DFT results

LT-Li$_{6}$PS$_{5}$I was studied in r2SCAN, where its hole mass (along c) equals 1.7 m_e, its hole mass (normal to the bc plane) equals 2.8 m_e and its hole mass (along b) equals 3.3 m_e.
Within r2SCAN, hexagonal KZnBe$_{3}$F$_{9}$ in P$\bar{6}$c2 is found to have a hole mass (along c) of 5.8 m_e.
Within r2SCAN, trigonal BaSiTeO$_{6}$ in P312 is found to have a hole mass (in the ab plane) of 5.0 m_e and a hole mass (along c) of 5.3 m_e.
tetragonal Bi$_{2}$OS$_{2}$ in P4/nmm was studied in r²SCAN+rVV10, where its hole mass (in the ab plane) equals 0.14 m_e and its hole mass (along c) equals 16 m_e.
Within r²SCAN+U, Ba3Fe2ZrO8 in P-3m1 is found to have a hole mass (in the ab plane) of 32 m_e and a hole mass (along c) of 2.5 m_e.
Within r²SCAN+rVV10, monoclinic Cd$_{2}$ZnAsI$_{3}$ in Pm is found to have a hole mass (along b) of 0.15 m_e, a hole mass (at 5° from a) of 2.0 m_e and a hole mass (at 5° from the normal to the ab plane) of 2.8 m_e.
Within r²SCAN+rVV10, rhombohedral Sn$_{2}$TeAt$_{2}$ in R$\bar{3}$m is found to have a hole mass (in the ab plane) of 0.19 m_e and a hole mass (along c) of 0.32 m_e.
Within r²SCAN+rVV10, gypsum (CaSO$_{4}$·2H$_{2}$O) is found to have a hole mass (at 12° from a) of 3.6 m_e and a hole mass (at 12° from the normal to the ab plane) of 12 m_e.
trigonal Pr$_{2}$H$_{2}$Br$_{3}$Cl in P3m1 was studied in r²SCAN+rVV10, where its hole mass (in the ab plane) equals 1.7 m_e and its hole mass (along c) equals 1.8 m_e.
monoclinic SbOCl (antimony(III) oxychloride) in P2$_{1}$/c was studied in r2SCAN, where its hole mass (along [101]) equals 2.1 m_e, its hole mass (along b) equals 3.5 m_e and its hole mass (at 9° from [10−1]) equals 4.5 m_e.
monoclinic LiYbW$_{2}$O$_{8}$ in P2/c was studied in r2SCAN, where its hole mass (along c) equals 7.7 m_e, its hole mass (along b) equals 22 m_e and its hole mass (normal to the bc plane) equals 28 m_e.
Within r2SCAN, orthorhombic Rb$_{2}$KNaH$_{4}$ in Cmcm is found to have a hole mass (along b) of 1.8 m_e, a hole mass (along a) of 2.3 m_e and a hole mass (along c) of 2.6 m_e.
monoclinic PdGa$_{2}$Br$_{8}$ in C2/m was studied in r²SCAN+rVV10, where its hole mass (at 8° from [10−1]) equals 3.9 m_e and its hole mass (across that direction) equals 14 m_e.
Within r2SCAN, rhombohedral ScInO$_{3}$ in R$\bar{3}$ is found to have a hole mass (in the ab plane) of 2.5 m_e and a hole mass (along c) of 2.6 m_e.
SrCrNpO6 in P-31c was studied in r2SCAN, where its hole mass (in the ab plane) equals 2.6 m_e and its hole mass (along c) equals 3.4 m_e.
triclinic NH$_{4}$B$_{6}$PO$_{10}$(OH)$_{4}$·H$_{2}$O in P$\bar{1}$ was studied in r²SCAN+rVV10, where its hole mass (at 2° from c) equals 18 m_e.
triclinic Hf$_{2}$ON$_{2}$ in P1 was studied in r2SCAN, where its hole mass (at 12° from [110]) equals 1.1 m_e, its hole mass (at 20° from [011]) equals 2.1 m_e and its hole mass (at 21° from [101]) equals 4.1 m_e.
Within r²SCAN+rVV10, triclinic C$_{13}$H$_{15}$FN$_{2}$O$_{3}$ in P$\bar{1}$ is found to have a hole mass (at 5° from b) of 5.9 m_e and a hole mass (at 4° from a) of 12 m_e.
Within r²SCAN+rVV10, orthorhombic Cs$_{2}$KPtO$_{2}$ in Pnnm is found to have a hole mass (along a) of 2.6 m_e and a hole mass (along c) of 21 m_e.
orthorhombic SrAg$_{2}$HfF$_{8}$ in Pmmm was studied in r2SCAN, where its hole mass (along b) equals 7.3 m_e.
Within r²SCAN+rVV10, CaGaNpCl6 in P-31c is found to have a hole mass (in the ab plane) of 48 m_e and a hole mass (along c) of 38 m_e.
triclinic La$_{3}$NpO$_{7}$ in P$\bar{1}$ was studied in r2SCAN, where its hole mass (at 12° from [01−1]) equals 11 m_e, its hole mass (at 12° from [111]) equals 12 m_e and its hole mass (at 22° from the normal to the bc plane) equals 18 m_e.
Within r2SCAN, monoclinic Na$_{3}$PaNp$_{2}$N$_{6}$ in C2/m is found to have a hole mass (along b) of 4.1 m_e, a hole mass (at 6° from the normal to the ab plane) of 4.4 m_e and a hole mass (at 6° from a) of 19 m_e.
Within r²SCAN+rVV10, trigonal Lu$_{2}$PbAt$_{2}$ in P$\bar{3}$m1 is found to have a hole mass (in the ab plane) of 0.44 m_e and a hole mass (along c) of 5.7 m_e.
orthorhombic C$_{2}$H$_{10}$CrN$_{2}$O$_{4}$ in P2$_{1}$2$_{1}$2$_{1}$ was studied in r²SCAN+U+rVV10, where its hole mass (along c) equals 23 m_e and its hole mass (along a) equals 28 m_e.
Within r²SCAN+rVV10, rhombohedral RbKAl$_{2}$Cl$_{8}$ in R$\bar{3}$ is found to have a hole mass (in the ab plane) of 15 m_e and a hole mass (along c) of 7.2 m_e.
tetragonal Gd$_{4}$Si$_{2}$O$_{7}$Se$_{3}$ in I4$_{1}$/amd was studied in r2SCAN, where its hole mass (in the ab plane) equals 1.2 m_e and its hole mass (along c) equals 0.79 m_e.
hexagonal K$_{6}$HgSe$_{4}$ in P6$_{3}$mc was studied in r²SCAN+rVV10, where its hole mass (in the ab plane) equals 6.3 m_e and its hole mass (along c) equals 0.89 m_e.
Within r²SCAN+U, monoclinic SrCo$_{4}$O$_{8}$ in C2/m is found to have a hole mass (along a) of 2.0 m_e and a hole mass (along b) of 4.3 m_e.
Within r²SCAN+rVV10, trigonal NaTlMgCl$_{6}$ in P$\bar{3}$1c is found to have a hole mass (in the ab plane) of 12 m_e and a hole mass (along c) of 4.0 m_e.
Gd2Ta2O7Cl2 in C2/m was studied in r2SCAN, where its hole mass (along b) equals 2.3 m_e, its hole mass (at 19° from [10−1]) equals 3.2 m_e and its hole mass (at 25° from [101]) equals 9.5 m_e.
Within r²SCAN+rVV10, triclinic Pd(AsF$_{6}$)Br in P1 is found to have a hole mass (along a) of 0.97 m_e and a hole mass (at 3° from c) of 43 m_e.